Simulation summary

Co2CuLa3 (P2_1/c, no. 14) by r2SCAN meta-GGA → magnetic moment 0.00 Bohr magnetons per atom
P3Sr (C2/m, no. 12), silicon dopant on a phosphorus site (Si_P), site 4i at 0.42 0 0.13 by DD-RSH-CAM → acceptor ionization energy (0/-1) 0.04 eV, acceptor level (0/-1) below Ec 0.94 eV
low-cristobalite gallium(III) phosphate, at 300 K by r2SCAN meta-GGA → cubic anharmonicity of the forces at classical thermal amplitudes as a percentage of the harmonic term 13
Cl3CrRb (P-1, no. 2), at 300 K by r2SCAN+U+rVV10 → a-axis phonon thermal conductivity κph 0.99 W/m-K, κL along b 0.49 W/m-K, lattice thermal conductivity along [001] 0.50 W/m-K
Rb3U3ZrS8 (R-3m) by r2SCAN+rVV10 → on-site magnetic moment m_U 2.41 μ_B, on-site magnetic moment m_Zr 0.24 μ_B
Hf2O6Ti (P4_2/mnm, no. 136), electron carriers by r2SCAN + SOC → peak τ-scaled power factor σS²/τ at 300 K 34 ×10¹⁰ W/(m K² s), peak τ-scaled power factor σS²/τ at 600 K 34 ×10¹⁰ W/(m K² s), peak τ-scaled power factor σS²/τ at 900 K 29 ×10¹⁰ W/(m K² s)
In19Pt8Sc3 (P6_3/mmc, no. 194), no spin by r2SCAN meta-GGA → V/N 21.8 Å³ per atom
quadruple perovskite Cu3Mn4O12Tm (Im-3, no. 204) by r2SCAN+U → N_5d(EF) of Tm in states/(eV·Tm atom) 0.005, N_3d(EF) of Cu in states/(eV·Cu atom) 0.051, N_3d(EF) of Mn in states/(eV·Mn atom) 0.39, N_2p(EF) of O in states/(eV·O atom) 0.074
NiSc3Y3 (C2/m, no. 12) by r2SCAN meta-GGA → electronic density of states at the Fermi level N(EF) 1.06 per eV per atom
IrCuAl2 (Fm-3m), neutral Ir-on-Cu antisite, 32-atom cell by vdW-DF-cx → density of states within about 0.4 eV of the Fermi energy 0.321 states/eV per atom
amorphous Si0.31Al0.29B0.29La0.11O0.69N0.64 by r2SCAN+rVV10 (remark: a learned potential made the glass) → electronic contribution to the dielectric constant 3.44, static dielectric constant ε0 9.05
AuCd2Zn3 (R-3m, no. 166) by HSE06 hybrid DFT (remark: doubtful: it includes the strain energy of another functional's geometry) → ΔEf -0.12 eV atom⁻¹
B2Fe4Zr (P4_2/mnm, no. 136) by r2SCAN meta-GGA → principal EFG component Vzz at the B site -0.28 ×10²¹ V/m², quadrupole asymmetry parameter for boron 0.98, magnitude of e²qQ/h at the B site 0.274 MHz, highest pure quadrupole resonance frequency of boron 0.157 MHz
Au6GaY2 (P-3m1, no. 164) by r2SCAN meta-GGA → ΔEf -0.65 eV atom⁻¹
MgHgZn2TeSe3 (Cm), +3% biaxial strain in the (001) plane, other dimensions held by HSE06 hybrid DFT → CBM effective mass 0.12 mₑ
chromium(III) oxide chloride (CrOCl) (Pmmn, no. 59) by HSE06 hybrid DFT → magnitude of the largest Cr magnetic moment within atomic spheres 2.48 μ_B
CaCdSe2 (R-3m, no. 166) by r2SCAN meta-GGA (remark: without LO-TO splitting) → highest phonon wavenumber at q = 0 (without LO–TO splitting) 209 cm⁻¹
LaZr2Ga2 (I4/mmm), neutral Ga-on-La antisite, 25-atom cell, from the pure elements by r2SCAN+SOC (remark: doubtful: it includes the strain energy of another functional's geometry) → ΔEf 3.39 eV
Cmc21 Gd3GaO6(110) on Cmce Ba2PdF6(111) by r2SCAN+rVV10 with HSE06 band edges (remark: 4f levels left out) → valence band discontinuity ΔEv (positive if higher in Gd3GaO6) 0.46 eV, conduction band discontinuity ΔEc (positive if higher in Gd3GaO6) 1.76 eV
GeSeY (I4/mmm, no. 139) by r2SCAN meta-GGA → principal EFG component Vzz at the Se site -3.77 ×10²¹ V/m², quadrupole asymmetry parameter for selenium 0.00
CaP2Si (P4_12_12, no. 92), at 300 K by r2SCAN meta-GGA → wavenumber below which vibrational modes carry 50% of the heat current 57 cm⁻¹, wavenumber below which vibrational modes carry 90% of the heat current 165 cm⁻¹
AgAsSSe (Pm, no. 6) by r2SCAN meta-GGA → L* 69, redness (a*) 0.00, CIE b* 4, C* value in CIELAB color space 4
MgAs2O6 (P-31m) by r2SCAN meta-GGA → theoretical direct gap Eg^dir 4.18 eV
CrMnCoSi (F-43m) by r2SCAN meta-GGA → μ0M 0.50 T, spin polarization of the density of states at the Fermi level 100 %
Co2Zn2Ga (P4/mbm) by DFT (PBEsol) → elastic stiffness c33 184.0 GPa, elastic stiffness c44 73.33 GPa, ν_VRH 0.318, longitudinal wave speed cL in a polycrystal 5.291 km/s, polycrystalline transverse sound velocity 2.735 km/s, Debye temperature from elastic constants 389.9 K
C30H26N12S2 (P-1, no. 2) by r2SCAN+rVV10 → V/N 10.0 Å³ per atom
Bi3Ca2In3 (Pmmm, no. 47) by r2SCAN+rVV10 → volume-normalised absorption cross-section of a small spherical particle in water over 400–700 nm 15 μm²/μm³, volume-normalised absorption cross-section of a small spherical particle in water over 700–1350 nm 2.5 μm²/μm³
InTaO4(−111)/Pt(001) interface by r2SCAN+rVV10 with HSE06 band edges → n-type Schottky barrier 2.63 eV
Mn6Sn6Zr (P6/mmm, no. 191) by r2SCAN meta-GGA → stiffness matrix element C11 138 GPa, stiffness matrix element C12 31.9 GPa, stiffness matrix element C13 31.4 GPa, stiffness matrix element C33 165 GPa, stiffness matrix element C44 50.5 GPa
CdSeO3 (P21/c) by r2SCAN meta-GGA → energy above the ground-state hull 0.0 meV/atom, cohesive energy 3.54 eV atom⁻¹, density 5.03 g cm⁻³
clinoenstatite (magnesium metasilicate), silicon-on-magnesium antisite (Si_Mg), site 4e at 0.24 0.01 0.46 by DD-RSH-CAM (remark: further charges may be stable) → emission FWHM at 300 K for hole capture in charge state +1 1.07 eV
Cr2LaP2 (I4/mmm, no. 139) by r2SCAN meta-GGA → ΔEf -0.95 eV atom⁻¹